We ran PBE+U on trigonal FeZnLiF$_{6}$ in P$\bar{3}$1c and found that its formation energy is -2.8 eV per atom.

We ran r2SCAN+U on HgMnTeO6 in P312 and found that its formation energy is -1.3 eV per atom.

We ran r2SCAN on Cs3LuGe3O9 in Cmcm and found that its formation energy is -2.2 eV per atom.

When hexagonal Rh$_{2}$NaB$_{2}$ in P6$_{2}$22 is calculated with r2SCAN, the formation energy is -0.3 eV per atom.

We ran r2SCAN+rVV10 on tetragonal LuLiOS in P4/nmm and found that its formation energy is -2.7 eV per atom.

When tetragonal caesium arsenide in I4/m is calculated with r2SCAN+rVV10, the formation energy is -0.4 eV per atom.

When orthorhombic InLaSr$_{2}$Se$_{4}$ in Cmmm is calculated with r2SCAN+rVV10, the formation energy is -2.0 eV per atom.

When LiZnAuSn in F-43m is calculated with r2SCAN+D3(BJ), the formation energy is -0.2 eV per atom.

When monoclinic BeNa$_{2}$I$_{4}$ in P2$_{1}$ is calculated with r2SCAN+rVV10, the formation energy is -1.1 eV per atom.

When cubic Au$_{3}$AgRb$_{4}$ in Im$\bar{3}$m is calculated with r2SCAN+rVV10, the formation energy is -0.1 eV per atom.

We ran r2SCAN on orthorhombic Os$_{2}$PrB$_{2}$ in Fddd and found that its formation energy is -0.5 eV per atom.

When tetragonal Cu$_{2}$MgS$_{2}$ in I4/mmm is calculated with PBEsol, the formation energy is -0.4 eV per atom.

We ran PBE on Li6Y3Si5 in Immm and found that its formation energy is -0.5 eV per atom.

When sinhalite (AlMgBO$_{4}$) is calculated with r2SCAN, the formation energy is -3.0 eV per atom.

We ran r2SCAN+U on CoTiAs2O6 in P21/c and found that its formation energy is -1.8 eV per atom.

We ran HSE06 on LiLuW2O8 in P2/c and found that its formation energy is -2.5 eV per atom.